Simulation summary

1. Cs4BiSbCl12 (space group I41/amd, No. 141), 300 K: r²SCAN+rVV10 wavenumber below which vibrational modes carry 50% of the heat current 21 1/cm, wavenumber below which vibrational modes carry 90% of the heat current 45 1/cm
2. Na2AuNpO6 (space group C2/m, No. 12), 237Np Mössbauer spectrum: DFT-r2SCAN δ_IS (Np, rel. to NpAl2) -79 mm/s
3. Ba2ZrS4 (space group I4/mmm, No. 139), vanadium substituting for Zr, growth conditions giving the lowest defect formation energy: r²SCAN+rVV10 with HSE06 band edges (remark: The perfect crystal gains by a distortion that a defect or a carrier set off in another calculation, so it is probably unstable at 0 K, and these numbers are for the undistorted form) energy of formation for net charge +1 with the electron chemical potential at the VBM 0.02 eV, energy of formation for net charge 0 with the electron chemical potential at the VBM 0.64 eV, energy of formation for net charge -1 with the electron chemical potential at the VBM 1.68 eV, energy of formation for net charge -2 with the electron chemical potential at the VBM 3.40 eV
4. Hf3TiN2 (space group Amm2): DFT-r2SCAN average Hf Bader charge 0.96 e, average Ti Bader charge 1.18 e, average N Bader charge -2.02 e